Computed values

r²SCAN predicts that Y4ScIn5 (space group P4/mmm) has a Re ε_r at 633 nm wavelength of -3.3 and an ε_2 at 633 nm of 25.
r²SCAN+rVV10 with HSE06 band edges predicts that anti-Ruddlesden-Popper Na4OI2(001) deposited on cubic antiperovskite Sr3BiN(100) has a VBO (Na4OI2 relative to Sr3BiN) of -2.90 eV and a CBO (Na4OI2 relative to Sr3BiN) of 0.101 eV.
HSE06 predicts that a complex of an O interstitial defect and Zn on a lattice site in diamond cubic silicon (space group Fd-3m) has an ε(0/1-) − E_v of 0.95 eV, an E_c − ε(0/1-) of 0.20 eV, an ε(1-/2-) − E_v of 0.97 eV and an E_c − ε(1-/2-) of 0.18 eV.
HSEsol predicts that ZnAg3 (space group Pm-3m) has an average DOS within approximately ±0.2 eV of the Fermi level of 0.225 states/eV per atom and an average Fermi velocity of 14.75 10⁵ m/s.
r²SCAN predicts that the chromium iron phosphide Cr3FeP4 (space group Pm) has a second-order elastic constant C11 of 247 GPa, a second-order elastic constant C12 of 48.1 GPa, a second-order elastic constant C13 of 66.2 GPa, a second-order elastic constant C22 of 180 GPa, a second-order elastic constant C23 of 66.3 GPa and a second-order elastic constant C33 of 248 GPa.
r²SCAN + spin-orbit coupling predicts that holes in SrGa2As2 (space group P2/m) (remark: The undoped crystal's own electrons and holes change the coefficient by 10 μV/K or more up to 10¹⁹ per cm³ at 900 K, and the second set's often at heavier doping and lower temperature too. Those values hang on the gap, and on giving electrons and holes the same relaxation time. r2SCAN usually makes a gap too narrow. HSE06 gives these bands a gap of 0.83 eV) has a Seebeck coefficient at 900 K and a carrier concentration of 1e+18 cm⁻³ of 124 μV/K, a Seebeck coefficient at 900 K and a carrier concentration of 1e+19 cm⁻³ of 341 μV/K and a Seebeck coefficient at 900 K and a carrier concentration of 1e+20 cm⁻³ of 165 μV/K.
r²SCAN gives the vanadium tungsten boride V3W3B4 (space group Amm2) an ε_2 at 3 eV excluding the intraband (Drude) term of 16 and an ε_2 at 5 eV excluding the intraband (Drude) term of 13.
GAM predicts that a (100)-oriented surface of AgLi2AsS4 (space group I-42m) (d_slab = 8.3 Å) has a calculated E_g (direct) of 1.128 eV.
r²SCAN gives the F 1s core level of NbCuO3F (space group P-1) (reference: LiF, in space group 225) a XPS chemical shift of 1.09 eV, an initial-state contribution to the binding energy shift of 2.96 eV and a final-state contribution to the core-level shift of -1.87 eV.
r²SCAN+U predicts that the manganese plutonium fluoride MnPuF6 (space group Fm-3m) has a local magnetic moment on Mn of 4.19 μ_B and a local magnetic moment on Pu of 3.65 μ_B.
r²SCAN with HSE06 band edges gives Li vacancy in LiSi2N3 (space group Cmc21) (remark: further charges may be stable) an emission FWHM at 300 K for electron capture in charge state 0 of 0.70 eV.
r²SCAN predicts that Sc3NiGe3 (space group C2/m) has a bulk modulus B_0 of 108 GPa.
r²SCAN predicts that a neutral Cu monovacancy in perovskite copper selenite (Cu-rich growth conditions) has a formation energy without structural relaxation of 4.26 eV and a net magnetic moment change Δμ of -3 μ_B.
r²SCAN predicts that Zr2CrAl3 intermetallic (space group P63/mmc) has a bare Drude plasma energy of 2.75 eV, a lowest bare plasma energy over all polarisations of 2.31 eV, a lowest bulk plasmon energy of 16.51 eV, a plasmonic quality factor −ε_1/ε_2 at 633 nm of 0.01, a solar absorptivity of the opaque material of 46 % and a visible light transmission (VLT) through a 10 nm film of 23 %.
r²SCAN predicts that HfZr2Ir3 intermetallic (space group Cmcm) has a formation energy of -0.96 eV/atom.
PET-OMAD-S (machine-learned potential) gives the zinc indium germanide ZnInGe3 (space group Cm) a min. optical phonon freq. at Γ (imag. as negative) of 30.30 cm-1.